DFT results

Within DFT-r2SCAN, Co8Pd (I4/mmm) is found to have a real dielectric function ε_1(633 nm) of -9.9 and an ε_2 at 633 nm of 22.
Y6InAs2Se3 (C2/m, no. 12) was studied in r²SCAN+rVV10, where its real dielectric function ε_1(633 nm) equals 2.4 and its ε_2 at 633 nm equals 7.1.
hexagonal BaTiSe3 was studied in r²SCAN+rVV10, where its real dielectric function ε_1(633 nm) equals 6.1 and its ε_2 at 633 nm equals 7.3.
Ti2Ni9Sn (P4/mmm, no. 123) was studied in DFT-r2SCAN, where its real dielectric function ε_1(633 nm) equals -8.7 and its ε_2 at 633 nm equals 35.
Within DFT-r2SCAN, Pt2AgAu (C2/m) is found to have a real dielectric function ε_1(633 nm) of -11 and an ε_2 at 633 nm of 15.
Zr2IrGe2 (C2/m, no. 12) was studied in DFT-r2SCAN, where its real dielectric function ε_1(633 nm) equals 7.8 and its ε_2 at 633 nm equals 22.
Within DFT-r2SCAN, Ba2RhPdGe (P4/nmm, no. 129) is found to have a real dielectric function ε_1(633 nm) of 4.0 and an ε_2 at 633 nm of 12.
Within DFT-r2SCAN, Ca4Rh (I41/amd, no. 141) is found to have a real dielectric function ε_1(633 nm) of -5.2 and an ε_2 at 633 nm of 6.4.
SrMgAuGe2 (I-4m2) was studied in DFT-r2SCAN, where its real dielectric function ε_1(633 nm) equals 1.7 and its ε_2 at 633 nm equals 15.
CaAu2Ga5 (C2/m, no. 12) was studied in DFT-r2SCAN, where its real dielectric function ε_1(633 nm) equals -11 and its ε_2 at 633 nm equals 31.
Ca2PdPt4Sb3 (P-4m2, no. 115) was studied in DFT-r2SCAN, where its real dielectric function ε_1(633 nm) equals -4.6 and its ε_2 at 633 nm equals 14.
ZrRhAl (P-62m, no. 189) was studied in DFT-r2SCAN, where its real dielectric function ε_1(633 nm) equals 6.7 and its ε_2 at 633 nm equals 27.
Within DFT-r2SCAN, SrPt5Au7 (Imm2) is found to have a real dielectric function ε_1(633 nm) of -5.9 and an ε_2 at 633 nm of 17.
Within DFT-r2SCAN, CaScNi2Si4 (Amm2) is found to have a real dielectric function ε_1(633 nm) of 6.7 and an ε_2 at 633 nm of 15.
Mg3Pd5Ag (P63/mcm, no. 193) was studied in DFT-r2SCAN, where its real dielectric function ε_1(633 nm) equals -6.3 and its ε_2 at 633 nm equals 13.
Sc2ZrGa9 (P4/mmm) was studied in DFT-r2SCAN, where its real dielectric function ε_1(633 nm) equals -3.3 and its ε_2 at 633 nm equals 32.